DFT results

Within DFT-r2SCAN, KLaTl2I6 (R3) is found to have a formation enthalpy of -1.48 eV/atom.
Within DFT (LDA), tetragonal calcium magnesium antimonide (CaMgSb) (I4/mmm) is found to have a D(E) averaged from about 0.2 eV below to about 0.2 eV above EF of 0.254 states/eV per atom.
tetragonal Zr4MnCu intermetallic (P4/mcc) was studied in DFT-r2SCAN, where its Zr 4d partial density of states at the Fermi level per eV per Zr atom equals 1.30, its Mn 3d partial density of states at the Fermi level per eV per Mn atom equals 0.48 and its Cu 3d partial density of states at the Fermi level per eV per Cu atom equals 0.14.
monoclinic PdAg2 intermetallic (C2/m) was studied in DFT-r2SCAN, where its Pd-site Vzz equals 0.73 ×10²¹ V/m², its asymmetry parameter η of the Pd EFG tensor equals 0.02, its modulus of the palladium nuclear quadrupole coupling e²Qq/h equals 11.6 MHz and its Pd NQR frequency ν_NQR (highest line) equals 3.47 MHz.
tetragonal francium magnesium antimonide (FrMgSb) (P4/nmm) was studied in r2SCAN+rVV10 shifted to the HSE06 gap, where its n(0) equals 2.78, its clamped-ion dielectric permittivity ε(∞) equals 7.72, its n at 589 nm equals 3.33, its optical birefringence (λ → ∞) equals 0.118, its birefringence at 589 nm equals 0.214 and its direct absorption onset at α = 1 μm⁻¹ equals 1.76 eV.
Within r2SCAN+U, monoclinic La3Fe4CmO12 (Pm) is found to have a hole effective mass mh* at 21° to the [101] axis of 1.0 m_e, a hole effective mass mh* at 22° to the [10−1] axis of 1.9 m_e and a b-axis hole effective mass of 4.1 m_e.
MoSi2-type Zr2Pd (I4/mmm) (+3% shear strain between [110] and [001]) was studied in DFT-HSE06, where its lowest zone-center optical phonon frequency (negative if imaginary) equals 107.2 1/cm.
orthorhombic titanium molybdenum manganese boride (TiMo3Mn2B4) (Amm2) was studied in PBEsol+DMFT at 600 K with a fixed double counting, where its smaller of the magnetic-ion shares of the valence and conduction band edge states in DMFT, taken as 0 when no gap exists or a wide band sets it equals 0.00 %.
monoclinic iron tin chloride (Fe2SnCl8) (C2/m) was studied in r2SCAN+U+rVV10, where its energy above hull (E_hull) equals 145 meV atom⁻¹, its theoretical density equals 2.78 g/cm3 and its energy of formation including the spin-orbit interaction equals -1.013 eV/atom.
monoclinic SrAuTeO6 (C2) was studied in DFT-r2SCAN, where its formation enthalpy equals -1.27 eV/atom.
BiOS (I4/mmm) was studied in r2SCAN+SOC (remark: The undoped crystal's own electrons and holes change the coefficient by 10 μV/K or more up to 10¹⁹ per cm³ at 600 K and up to 10²⁰ at 900 K, and the second set's often at heavier doping and lower temperature too. Those values hang on the gap, and on giving electrons and holes the same relaxation time. r2SCAN usually makes a gap too narrow. HSE06 gives these bands a gap of 0.92 eV), where its Seebeck coefficient S (undoped, DOS scattering, 300 K) equals -814 μV/K, its Seebeck coefficient S (undoped, DOS scattering, 600 K) equals -422 μV/K and its Seebeck coefficient S (undoped, DOS scattering, 900 K) equals -290 μV/K.
Within DFT-r2SCAN, marcasite-type iron diselenide is found to have a linear strain along a (%) per 1% increase in volume of 0.33, a per cent change in b-axis length for a unit-cell volume change of 1 per cent of 0.32 and a percent c-axis strain at 1% volumetric strain of 0.35.
Within r2SCAN+rVV10, the (110) facet of monoclinic CuSe2O5 (copper diselenite) (C2/c) (O termination above Se and 2 O) is found to have a local magnetic moment of the topmost Cu atoms of 0.64 μ_B.
rhombohedral InBNP (R3m) was studied in PET-OMAD-S (machine-learned potential) (remark: without LO-TO splitting), where its maximum zone-center phonon frequency (no LO-TO splitting) equals 923 1/cm.
Within DFT-r2SCAN, monoclinic Cu4Au3Ga2 intermetallic (C2/m) is found to have an intraband plasma frequency of 7.03 eV, a root-mean-square Fermi velocity of 10.2 ×10⁵ m/s, a bulk resistivity × electron mean free path of 10.5 ×10⁻¹⁶ Ω m², a lowest plasma frequency ωp of 6.65 eV, a highest plasma frequency ωp in any direction of 7.61 eV and a resistivity–mean free path product along the best axis of 8.97 ×10⁻¹⁶ Ω m².
trigonal lanthanum rhodium telluride (LaRhTe) (P3m1) was studied in DFT-r2SCAN, where its 5d orbital population per La atom (occupied states) equals 2.1, its barycentre of the filled part of the La 5d band referenced to the Fermi energy equals -2.89 eV, its 4f orbital population per La atom (occupied states) equals 0.2, its barycentre of the filled part of the La 4f band referenced to the Fermi energy equals -1.79 eV, its 4d orbital population per Rh atom (occupied states) equals 8.5 and its barycentre of the filled part of the Rh 4d band referenced to the Fermi energy equals -2.11 eV.
Within DFT-r2SCAN, tetragonal LaAu4In2 intermetallic (I4/mmm) is found to have an average interband ε₂ between 800 and 2500 nm of 45.
Within r2SCAN+SOC, electrons in Sr3WO6 (Cc) is found to have a maximum PF/τ at 300 K of 5.8 ×10¹⁰ W/(m K² s), a maximum PF/τ at 600 K of 6.4 ×10¹⁰ W/(m K² s) and a maximum PF/τ at 900 K of 5.5 ×10¹⁰ W/(m K² s).
Within DFT-r2SCAN, orthorhombic NaNb2O4(PO4) (P212121) is found to have a b-axis hole effective mass of 4.0 m_e, an a-axis hole effective mass of 4.2 m_e and a hole effective mass along c of 50 m_e.
orthorhombic ordered Cs0.75K0.25Se (Immm) was studied in r2SCAN+rVV10, where its formation enthalpy equals -1.09 eV/atom.
Within r2SCAN+rVV10, Cs2AgSnBr5 (Cmc21) is found to have an Ag-site Vzz of 9.65 ×10²¹ V/m², an asymmetry parameter η of the Ag EFG tensor of 0.28, a Sn-site Vzz of -7.30 ×10²¹ V/m² and an asymmetry parameter η of the Sn EFG tensor of 0.41.
Within DFT-r2SCAN, trigonal ordered CuGa0.5Al0.5O2 (10-10) (P-3m1) (CuO2 termination above GaAl) is found to have a surface energy per unit area of 0.97 J/m².
trigonal Ag4Au7Al intermetallic (P-3m1) was studied in DFT-r2SCAN, where its average partial charge on silver by Bader partitioning equals 0.16 e, its average partial charge on gold by Bader partitioning equals -0.35 e and its average partial charge on aluminum by Bader partitioning equals 1.80 e.
rhombohedral Mn3GeBr8 (R-3m) was studied in r2SCAN+U+rVV10, where its stiffness coefficient c11 equals 55.5 GPa, its stiffness coefficient c12 equals 17.6 GPa, its stiffness coefficient c13 equals 9.4 GPa, its stiffness coefficient c33 equals 24.9 GPa, its stiffness coefficient c44 equals 6.0 GPa and its stiffness coefficient c14 equals 1.2 GPa.